Simulation summary

the study of adsorption in HSE06 (starting from r²SCAN's structures) gives the (001) surface of ZrTi3As2 (I4mm) an adsorption energy of OH by HSE06 of -1.68 eV, an adsorption energy of Cl by HSE06 of -2.44 eV and an adsorption energy of Cl less that of OH by HSE06 of -0.762 eV.